Computed values

When AlAg3La2 [Cm] is calculated with r2SCAN meta-GGA, the Drude plasma frequency is 2.80 eV, the r.m.s. Fermi speed is 3.42 ×10⁵ m/s, the interconnect figure of merit ρλ is 24.0 ×10⁻¹⁶ Ω m², the plasma frequency along the direction where it is lowest is 2.31 eV, the plasma frequency along the direction where it is highest is 3.09 eV and the electrical resistivity times electron mean free path (ρ·λ) for transport along the best axis is 20.6 ×10⁻¹⁶ Ω m².

When SrLa2F8 [Cm] is calculated with r2SCAN meta-GGA, the largest electro-optic tensor element r_ij is 1.08 pm/V, the maximum electro-optic figure of merit n³r is 4.23 pm/V and the max. EO figure of merit n³r/ε_r (ε_r parallel to the field) is 0.44 pm/V.